Computed values

Crystal; Symmetry; System; Functional; Remark; Result
ScPt2Si (scandium platinum silicide); #63; (100) surface plane, outermost layer ScPt2Si, subsurface ScPt2Si; r²SCAN; -; surface energy 1.9 J/m2
LiNpO2(AsO4); P-1; -; HSE06; -; calculated band gap 3.8 eV
CaCrSiO5; #15; -; r2SCAN+U; -; "elastic constant (C44) 48.3 GPa; elastic constant (C55) 112 GPa; elastic constant (C66) 67.8 GPa; elastic constant (C15) 49.0 GPa; elastic constant (C25) 10.0 GPa; elastic constant (C35) -25.5 GPa"
Hg2GeTe4; #82; +1.12% shear deformation between [001] and [100]; MACE-MPA-0+D3(BJ) (machine-learned potential); -; lowest optical phonon at the zone centre (negative if imaginary) 31.60 cm⁻¹
cubic BaSnO3; -; oxygen self-interstitial (O_i), optimal growth conditions for forming the defect; r2SCAN with HSE06 band edges; -; "formation energy with Fermi level at valence band top (charge +2) 2.92 eV; formation energy with Fermi level at valence band top (charge +1) 2.33 eV; formation energy with Fermi level at valence band top (charge 0) 3.05 eV"
HgCrMoF6 (mercury chromium molybdenum fluoride); #163; -; r2SCAN+U; -; "quadrupole coupling size (Mo) 2.38 MHz; highest NQR line (Mo) 0.715 MHz; field gradient Vzz (F) -8.23 ×10²¹ V/m²; field gradient's asymmetry (F) 0.90"
Nb(110) on WO3(001) (monoclinic tungsten trioxide structure); -; -; r2SCAN+rVV10; this method failed its lab check; "work of separation 2.70 J/m²; work of adhesion (at most twice the metal's surface energy) 2.70 J/m²; contact angle 85 degrees"
SnSbO4; I-4m2; on the lattice of SnBiO4; r²SCAN; -; "mean distance to the nearest neighbour 2.140 Å; mean distance from the Sb site to its 6 nearest neighbours 2.153 Å"